{"compound": "SrTh2(CN2)2N2", "space_group": "R-3m", "method": "r2SCAN", "mass density [g cm⁻³]": 5.97, "E_hull (compound itself excluded from the hull) [meV atom⁻¹]": 0, "energy of cohesion [eV atom⁻¹]": 6.52}
{"compound": "Ba8Mn8O23", "space_group": "Cm", "method": "r²SCAN+U", "mass density [g cm⁻³]": 5.96, "E_hull (compound itself excluded from the hull) [meV atom⁻¹]": 14}
{"compound": "AgHg2GaS2Se2", "space_group": "Cm", "method": "HSE06", "mass density [g cm⁻³]": 6.479, "avg. NN distance rNN [Å]": 2.448, "cell parameter a [Å]": 15.22, "unit-cell parameter b [Å]": 4.096, "cell parameter along the c axis [Å]": 7.288, "lattice angle β of the conventional cell [degrees]": 115.4}
{"compound": "MoCu6", "space_group": "P6/mcc", "method": "r2SCAN", "mass density [g cm⁻³]": 9.18, "E_hull (compound itself excluded from the hull) [meV atom⁻¹]": 172, "energy of cohesion [eV atom⁻¹]": 3.97, "DOS(EF) [per eV per atom]": 0.55}
{"compound": "InGeO", "space_group": "No. 67", "method": "r2SCAN", "mass density [g cm⁻³]": 5.60, "E_hull (compound itself excluded from the hull) [meV atom⁻¹]": 18, "energy of cohesion [eV atom⁻¹]": 4.05}
{"compound": "PaVO5", "space_group": "No. 15", "method": "r²SCAN+U", "mass density [g cm⁻³]": 5.03, "E_hull (compound itself excluded from the hull) [meV atom⁻¹]": -12}
{"compound": "Tl2SnCl6 (thallium hexachlorostannate)", "space_group": "No. 225", "method": "r2SCAN", "mass density [g cm⁻³]": 4.88, "E_hull (compound itself excluded from the hull) [meV atom⁻¹]": -63, "energy of cohesion [eV atom⁻¹]": 2.94}
{"compound": "Hf4SnSe6Te4", "space_group": "No. 156", "method": "r²SCAN+rVV10", "mass density [g cm⁻³]": 7.228, "avg. NN distance rNN [Å]": 2.737, "cell parameter a [Å]": 3.857, "cell parameter along the c axis [Å]": 32.39, "mean Sn-site bond distance (CN = 6) [Å]": 2.811}
{"compound": "A15 trivanadium silicide", "space_group": "No. 223", "system": "-1% uniaxial strain along [110]", "method": "r2SCAN", "mass density [g cm⁻³]": 5.879, "avg. NN distance rNN [Å]": 2.383, "shortest Si–X distance (X in the first shell) [Å]": 2.609, "distance from Si to its farthest first-shell neighbor [Å]": 2.622, "average lateral strain [%]": 0.416, "lab value": "unstrained V3Si (cubic, Pm-3n): density = 5.74 g/cm³ (theoretical density)"}
{"compound": "amorphous Al50Mg29Si21 oxide", "method": "r²SCAN+rVV10", "remark": "a learned potential made the glass", "ρ [g cm⁻³]": 2.929, "Young's modulus [GPa]": 119.476, "⟨CN_cation⟩": 4.432, "average bond distance [Å]": 1.842, "formation energy [eV atom⁻¹]": -3.105}
{"compound": "4H-gallium monoarsenide", "method": "r²SCAN+rVV10", "mass density [g cm⁻³]": 5.34, "E_hull (compound itself excluded from the hull) [meV atom⁻¹]": 6, "energy of cohesion [eV atom⁻¹]": 3.48, "lab value": "GaAs (F-43m): density = 5.3 g/cm³ (298 K); GaAs (zincblende, F-43m): cohesive energy = 3.25 eV per atom"}
{"compound": "a-Al0.36Na0.31Si0.17Zr0.16O1.355", "method": "r²SCAN+rVV10", "remark": "a learned potential made the glass", "ρ [g cm⁻³]": 3.09}